At the DFT (PBEsol) level, ZrMoAl6 (P4/mmm) shows a unit-cell volume (Z = 1) of 127.3 Å³ and a volume per atom of 15.91 Å³.
According to DFT (PBEsol), GeSb2S2Te2 (I-4m2) has a unit-cell volume (Z = 2) of 382.9 Å³.
At the SevenNet-0 (machine-learned potential) level, hexagonal Fe2CoNi (No. 187) shows a cell volume V (Z = 1) of 45.15 Å³.
According to r2SCAN+D3(BJ), monoclinic Ba2ZnCd3Al2Si2 (No. 5) has a volume of the unit cell of 467.7 Å³ and a number of atoms in the cell of 20.
At the DFT (PBEsol) level, orthorhombic KLiI2 (No. 63) shows a unit cell volume of 581.0 Å³ and a number of formula units Z of 4.
At the TM level, tetragonal Ba2AgSbO6 (No. 87) shows a conventional cell volume of 290.3 Å³ and a number of formula units Z of 2.
At the r2SCAN meta-GGA level, trigonal HfZr3Ti3Tl (No. 156) shows a unit cell volume of 332.3 Å³ and a number of atoms in the cell of 16.
According to AM05, CaPdAl6 (P4/mmm) has a cell volume V (8 atoms) of 152.9 Å³.
At the DFT-LDA level, cubic AlCu (No. 221) shows a cell volume V of 24.98 Å³ and a number of formula units Z of 1.
According to HSE06 hybrid DFT, tetragonal Rb3MnCl5 (No. 140) has a unit cell volume of 1173 Å³ and a number of atoms in the cell of 36.
According to r2SCAN meta-GGA, monoclinic Cs4Cd2Se3S (No. 8) has a unit cell volume of 762.0 Å³ and a number of atoms in the cell of 20.
At the r2SCAN+rVV10 level, triclinic Cu3W2Cl9 (No. 1) shows a unit cell volume of 290.8 Å³ and a number of formula units Z of 1.
According to r2SCAN+rVV10, orthorhombic ordered Cd0.5Zn0.5Sb2 (No. 22) has a volume of the unit cell (24 atoms) of 703.0 Å³.
At the DFT (PBEsol) level, Ta5Cr4Ni (P4/mmm) shows a unit cell volume (10 atoms) of 143.1 Å³ and a volume per atom of 14.31 Å³.
At the rev-vdW-DF2 level, monoclinic Sc2Ge2Sb2Te3Se5 (No. 6) shows a unit-cell volume of 374.5 Å³, a number of formula units Z of 1 and a volume per atom of 26.75 Å³.
According to SevenNet-0+D3(BJ) (machine-learned potential), monoclinic MgZn3Si2O8 (No. 8) has a volume of the unit cell of 251.4 Å³, a number of formula units Z of 2 and a volume per atom of 8.979 Å³.
At the DFT (PBE) level, 3R-silver chromite (remark: not the ground state) shows a unit-cell volume (hexagonal axes) of 147.6 Å³, a number of formula units Z of 3 and a volume per atom of 12.30 Å³.
At the HSE06 hybrid DFT level, monoclinic SrNb2N4 (No. 14) shows a unit cell volume (Z = 8) of 961.0 Å³ and a volume per atom of 17.16 Å³.
According to DFT (PBEsol), tetragonal ZrPd2Ag (No. 123) has a unit cell volume of 66.82 Å³ and a number of atoms in the cell of 4.
According to PBE+D3(BJ), SiO2 (P6222) has a volume of the unit cell (9 atoms) of 124.7 Å³.
According to DFT (PBE), Au2SiS3 (Cc) has a conventional cell volume (Z = 4) of 649.7 Å³.
According to DFT (PBEsol), orthorhombic LaAg2 (No. 74) has a volume of the conventional unit cell of 279.1 Å³, a number of atoms in the cell of 12 and a volume per atom of 23.26 Å³.
According to HSE06 hybrid DFT, TiHfCr4 (F-43m) has a unit cell volume of 329.5 Å³ and a number of atoms in the cell of 24.
According to MACE-MPA-0 (machine-learned potential), tetragonal LiYO2 (I41/amd) has a cell volume V of 208.2 Å³, a number of atoms in the cell of 16 and a volume per atom of 13.01 Å³.